DFT results

At the r2SCAN level, BiSc2O2 (space group I4/mmm) shows a bulk modulus of 86 GPa. According to r2SCAN+rVV10, cubic BiGa8As7 (space group F-43m) has a bulk modulus of 69 GPa. According to r2SCAN+rVV10, triclinic C4H6CdO6 (space group P-1) has a bulk modulus of 32 GPa. At the r2SCAN level, tetragonal W3Ge (space group P4/nmm) shows a bulk modulus of 262 GPa.